First-principles data

| formula | symmetry | case | method | remark | result |
|---|---|---|---|---|---|
| CsCuO | Cmcm | electrons | HSE06+SOC | - | Seebeck coefficient S at T = 300 K and doping concentration 1e+18 cm⁻³ -562 uV/K; Seebeck coefficient S at T = 300 K and doping concentration 1e+19 cm⁻³ -365 uV/K; Seebeck coefficient S at T = 300 K and doping concentration 1e+20 cm⁻³ -180 uV/K; Seebeck coefficient S at T = 300 K and doping concentration 1e+21 cm⁻³ -45 uV/K |
| Ag6TaVS8 | P-4m2 | holes | HSE06+SOC | - | Seebeck coefficient S at T = 300 K and doping concentration 1e+18 cm⁻³ 552 uV/K; Seebeck coefficient S at T = 300 K and doping concentration 1e+19 cm⁻³ 360 uV/K; Seebeck coefficient S at T = 300 K and doping concentration 1e+20 cm⁻³ 198 uV/K; Seebeck coefficient S at T = 300 K and doping concentration 1e+21 cm⁻³ 74 uV/K |
| Ag2HgSiTeSe3 | Cm | hole-type charge carriers | HSE06+SOC | - | Seebeck coefficient S at T = 300 K and doping concentration 1e+18 cm⁻³ 578 uV/K; Seebeck coefficient S at T = 300 K and doping concentration 1e+19 cm⁻³ 382 uV/K; Seebeck coefficient S at T = 300 K and doping concentration 1e+20 cm⁻³ 198 uV/K; Seebeck coefficient S at T = 300 K and doping concentration 1e+21 cm⁻³ 48 uV/K |
| CaAgInF6 | P4_2nm | conduction-band electrons | r2SCAN+SOC | - | Seebeck coefficient S at T = 300 K and doping concentration 1e+18 cm⁻³ -418 uV/K; Seebeck coefficient S at T = 300 K and doping concentration 1e+19 cm⁻³ -226 uV/K; Seebeck coefficient S at T = 300 K and doping concentration 1e+20 cm⁻³ -75 uV/K |
| Sr2RhTaO6 | I4/m | holes | r2SCAN+SOC | The undoped crystal's own electrons and holes change the coefficient by 10 μV/K or more up to 10¹⁸ per cm³ at 900 K, and the second set's often at heavier doping and lower temperature too. Those values hang on the gap, and on giving electrons and holes the same relaxation time. r2SCAN usually makes a gap too narrow. HSE06 gives these bands a gap of 2.99 eV | Seebeck coefficient S at T = 300 K and doping concentration 1e+18 cm⁻³ 724 uV/K; Seebeck coefficient S at T = 300 K and doping concentration 1e+19 cm⁻³ 526 uV/K; Seebeck coefficient S at T = 300 K and doping concentration 1e+20 cm⁻³ 331 uV/K; Seebeck coefficient S at T = 300 K and doping concentration 1e+21 cm⁻³ 151 uV/K |
| scheelite-type SrMoO4 | - | conduction-band electrons | HSE06+SOC | - | Seebeck coefficient S at T = 300 K and doping concentration 1e+18 cm⁻³ -618 uV/K; Seebeck coefficient S at T = 300 K and doping concentration 1e+19 cm⁻³ -420 uV/K; Seebeck coefficient S at T = 300 K and doping concentration 1e+20 cm⁻³ -228 uV/K; Seebeck coefficient S at T = 300 K and doping concentration 1e+21 cm⁻³ -76 uV/K |
| TiRuIrIn | F-43m | conduction-band electrons | HSE06+SOC | - | Seebeck coefficient S at T = 300 K and doping concentration 1e+18 cm⁻³ -448 uV/K; Seebeck coefficient S at T = 300 K and doping concentration 1e+19 cm⁻³ -466 uV/K; Seebeck coefficient S at T = 300 K and doping concentration 1e+20 cm⁻³ -272 uV/K; Seebeck coefficient S at T = 300 K and doping concentration 1e+21 cm⁻³ -87 uV/K |
| Nd2O2(O2) | C2/m | hole-type charge carriers | r2SCAN+SOC | - | Seebeck coefficient S at T = 300 K and doping concentration 1e+18 cm⁻³ 679 uV/K; Seebeck coefficient S at T = 300 K and doping concentration 1e+19 cm⁻³ 481 uV/K; Seebeck coefficient S at T = 300 K and doping concentration 1e+20 cm⁻³ 290 uV/K; Seebeck coefficient S at T = 300 K and doping concentration 1e+21 cm⁻³ 138 uV/K |
| alpha-GeTe | R3m | conduction-band electrons | r2SCAN+SOC | The undoped crystal's own electrons and holes change the coefficient by 10 μV/K or more up to 10¹⁸ per cm³ at 600 K and up to 10¹⁹ at 900 K, and the second set's often at heavier doping and lower temperature too. Those values hang on the gap, and on giving electrons and holes the same relaxation time. r2SCAN usually makes a gap too narrow. HSE06 gives these bands a gap of 0.61 eV | Seebeck coefficient S at T = 300 K and doping concentration 1e+18 cm⁻³ -406 uV/K; Seebeck coefficient S at T = 300 K and doping concentration 1e+19 cm⁻³ -217 uV/K; Seebeck coefficient S at T = 300 K and doping concentration 1e+20 cm⁻³ -100 uV/K; Seebeck coefficient S at T = 300 K and doping concentration 1e+21 cm⁻³ -70 uV/K |
| MgHg2S3 | Imm2 | electrons | r2SCAN+SOC | - | Seebeck coefficient S at T = 300 K and doping concentration 1e+18 cm⁻³ -244 uV/K; Seebeck coefficient S at T = 300 K and doping concentration 1e+19 cm⁻³ -89 uV/K; Seebeck coefficient S at T = 300 K and doping concentration 1e+20 cm⁻³ -26 uV/K |
| CsDyS2 | R-3m | electrons | r2SCAN+SOC | - | Seebeck coefficient S at T = 300 K and doping concentration 1e+18 cm⁻³ -512 uV/K; Seebeck coefficient S at T = 300 K and doping concentration 1e+19 cm⁻³ -316 uV/K; Seebeck coefficient S at T = 300 K and doping concentration 1e+20 cm⁻³ -138 uV/K; Seebeck coefficient S at T = 300 K and doping concentration 1e+21 cm⁻³ -36 uV/K |
| inverse perovskite Sr3SnO | - | conduction-band electrons | HSE06+SOC | - | Seebeck coefficient S at T = 300 K and doping concentration 1e+18 cm⁻³ -76 uV/K; Seebeck coefficient S at T = 300 K and doping concentration 1e+19 cm⁻³ -98 uV/K; Seebeck coefficient S at T = 300 K and doping concentration 1e+20 cm⁻³ -46 uV/K |